DFT results

[r2SCAN shifted to the HSE06 gap] orthorhombic gold oxide Au2O3 in No. 43: refractive index at 589 nm (along a) = 3.07, refractive index at 589 nm (along b) = 2.89, refractive index at 589 nm (along c) = 2.58